When colquiriite-type LiCaCoF6 is calculated with DFT-r2SCAN, the enthalpy of formation is -3.0 eV/atom. We ran r2SCAN+rVV10 on La2ThSnS6 in No. 11 and found that its enthalpy of formation is -2.0 eV/atom. We ran r2SCAN+D4 on Zr3Te4Cl4 in P3m1 and found that its enthalpy of formation is -1.4 eV/atom. We ran r2SCAN+D4 on LiAlSe2 in No. 33 and found that its enthalpy of formation is -1.3 eV/atom. When Cs2As3 in No. 69 is calculated with r2SCAN+rVV10, the enthalpy of formation is -0.6 eV/atom. We ran r2SCAN+rVV10 on K4BaS3 in No. 194 and found that its enthalpy of formation is -1.5 eV/atom. When CsLi2CuF5 in No. 15 is calculated with DFT-r2SCAN, the enthalpy of formation is -2.6 eV/atom. We ran DFT-PBE on SrAl2Si2 in No. 164 and found that its enthalpy of formation is -0.3 eV/atom.